Within r²SCAN+U+rVV10, KAgCrBr6 (P312) is found to have a site moments (Ag) of -0.28 μB, a site moments (Cr) of 2.90 μB and a site moments (Br) of -0.12 μB.

CeMnInCl6 (P-31c) was studied in r²SCAN+U+rVV10, where its site moments (Ce) equals 1.00 μB and its site moments (Mn) equals 4.50 μB.

V2CrCo (P4/mmm) was studied in r2SCAN, where its site moments (V) equals 0.67 μB, its site moments (Cr) equals -1.26 μB and its site moments (Co) equals 1.20 μB.

Within r2SCAN, Cr2Co21B6 (Fm-3m) is found to have a site moments (Cr) of -2.50 μB and a site moments (B) of -0.08 μB.

Within r2SCAN, MgCr2V2S8 (Imm2) is found to have a site moments (Cr) of 2.71 μB and a site moments (V) of 1.18 μB.

CuIn2SeS3 (P1) was studied in r2SCAN, where its site moments (Cu) equals 0.32 μB and its site moments (Se) equals 0.12 μB.

Within r²SCAN+rVV10, La4MnCl5 (C2/m) is found to have a site moments (Mn) of 2.40 μB.

Within r2SCAN, ScCo4Sn4Ge2 (I-42m) is found to have a site moments (Sc) of 0.05 μB and a site moments (Co) of 0.29 μB.